Calculated properties

YCuZnAs2 (P3m1, trigonal), at 300 kelvin by DFT (r2SCAN) → cubic forces at classical thermal displacements percent of harmonic 22, four phonon percent of heat carrying phonons scattering 19, tunnelling percent of conductivity 5
Sr6Cu2O9 (P4/mnc, tetragonal) by r²SCAN+U → density 5.19 g/cm³, energy above competing phases 56 meV/atom
LaMgPt4Al2 (R-3m, rhombohedral) by DFT (r2SCAN) → electrons per atom (filled shells, La 5d) 2.0, band centre from the Fermi level (filled shells, La 5d) -2.33 eV, electrons per atom (filled shells, La 4f) 0.2, band centre from the Fermi level (filled shells, La 4f) -1.89 eV, electrons per atom (filled shells, Pt 5d) 9.1, band centre from the Fermi level (filled shells, Pt 5d) -3.62 eV
TaMnGaC (P-3m1, trigonal) by DFT (r2SCAN) (remark: metallic, and in good metals electrons carry most of the heat) → bulk over shear modulus 1.59, longitudinal sound speed 5.65 km/s, transverse sound speed 3.30 km/s, mean sound speed 3.66 km/s, Debye temperature 466 K, minimum lattice thermal conductivity 1.2 W/(m K)
Zr2Ni2Au (P4/mbm, tetragonal), (101) surface, d_slab = 10.4 Å by DFT (PBEsol) → density of states within about 0.2 eV of the Fermi level 0.782 states/eV per atom
CsIn2Sn2Br7 (Imm2, orthorhombic) by r²SCAN+rVV10 → calculated least direct gap with spin-orbit coupling 1.38 eV
RbSb2(PO4)(SO4)2 (P-1, triclinic), (010) surface, outermost layer a half-occupied layer of O, subsurface a half-occupied layer of O and OS, from the bulk band edges by DFT (r2SCAN) → surface electron affinity 3.06 eV
TiCu4ZnAl2 (I41/amd, tetragonal) by DFT (r2SCAN) → energy of formation -0.21 eV/atom